formula; space group; system; theory; result
Cu(IO3)2; P21; -; r2SCAN+U with independent particles and r2SCAN+U's gap; "polarization-dependent absorption edge shift 0.11 eV; high-frequency dielectric constant ε_∞ in the independent-particle approximation 4.72; absorption coefficient at 589 nm 0.00 per μm"
Tl2VF5; P4/mmm; gap: own, wavelength: 193, thickness: 500; r2SCAN with independent particles and r2SCAN's gap; "polarization-dependent absorption edge shift 0.58 eV; absorption coefficient at 193 nm 46.46 per μm; maximum theoretical power conversion efficiency (PCE) of a solar absorber layer 500 nm thick 2.4 %; high-frequency dielectric constant ε_∞ in the independent-particle approximation 3.15"
SrCd3O4; Cmmm; gap: HSE06, wavelength: 589, thickness: 500; r2SCAN with independent particles and HSE06's gap; "polarization-dependent absorption edge shift 0.14 eV; absorption coefficient at 589 nm 0.02 per μm; maximum theoretical power conversion efficiency (PCE) of a solar absorber layer 500 nm thick 10.4 %; high-frequency dielectric constant ε_∞ in the independent-particle approximation 4.69"